formula  symmetry  method  result
AlSeCl  Pca21  r2SCAN+rVV10  unit cell volume 310.0 Å³; number of atoms in the cell 12
Heusler Co2ZrSn  Fm-3m  DFT (r2SCAN)  unit cell volume 245.4 Å³; number of formula units Z 4; volume per atom 15.34 Å³
Mn2(BO3)F  Pnma, No. 62  r2SCAN+U  unit cell volume (28 atoms) 308.6 Å³
Ba2SrPb3O9  Cmmm, No. 65  DFT (PBEsol)  unit cell volume (30 atoms) 466.2 Å³
InSbSe4  Cmmm  DFT (PBEsol)  unit cell volume (Z = 2) 329.9 Å³; volume per atom 27.50 Å³
V2AlB2  Cmmm, No. 65  MACE-MPA-0 (machine-learned potential)  unit cell volume (10 atoms) 102.1 Å³; volume per atom 10.21 Å³
KGaSe3  Cmc21, No. 36  B1WC  unit cell volume (Z = 4) 530.8 Å³; volume per atom 26.54 Å³
LaMnCoSi2  I-4m2, No. 119  DFT (r2SCAN)  unit cell volume (Z = 2) 172.2 Å³
Zr3FeCu  C2/m  DFT (r2SCAN)  unit cell volume (20 atoms) 368.1 Å³
Sr2CuGe  Amm2, No. 38  PET-OMAD-S (machine-learned potential)  unit cell volume 221.3 Å³; number of formula units Z 2
Ta  Im-3m  DFT (r2SCAN)  unit cell volume (2 atoms) 36.09 Å³
Ca3PbS4  Cmmm, No. 65  hybrid DFT (HSE06)  unit cell volume (Z = 2) 386.2 Å³